Computed values

## PdIn in Pm-3m
DFT-r2SCAN results
unit cell volume (2 atoms): 34.94 Å³

## Lu5Ge3 in P63/mcm
PET-OMat (a learned potential that was trained on PBE), at its own relaxed structure and not DFT's results
volume of the unit cell (Z = 2): 370.9 Å³

## barium monoferrite (BaFe2S4)
MACE-MPA-0 (machine-learned potential) results
unit-cell volume (Z = 2): 289.2 Å³
volume per atom: 20.66 Å³

## tetragonal WO3 in P4/ncc
DFT-PBEsol results
cell volume: 215.3 Å³
number of formula units Z: 4

## Ni2Pd4CuZn in P4/mmm
DFT-r2SCAN results
volume of the conventional unit cell: 106.6 Å³
number of formula units Z: 1

## LaAg2BiS4 in P2/m
MACE-MPA-0 (machine-learned potential) results
cell volume (Z = 1): 185.3 Å³

## LiIn2BiS2 in I-4m2
GAM results
volume of the conventional unit cell: 356.6 Å³
number of formula units Z: 2
volume per atom: 29.72 Å³

## Ir5Al in P4/mmm
DFT-PBEsol results
unit cell volume (Z = 1): 86.53 Å³

## ScNb3O6 in P6322
r2SCAN0 results
unit cell volume: 233.6 Å³
number of atoms in the cell: 20

## TmRh6As4 in P-6m2
DFT-r2SCAN results
volume of the unit cell (11 atoms): 169.7 Å³

## Pb3HgS2Te2 in P4/mmm
MACE-MPA-0 (machine-learned potential) results
volume of the unit cell (8 atoms): 247.6 Å³

## Sc2AlP3 in P-6m2
PET-OMAD-S (machine-learned potential) results
unit cell volume (Z = 1): 106.8 Å³
volume per atom: 17.80 Å³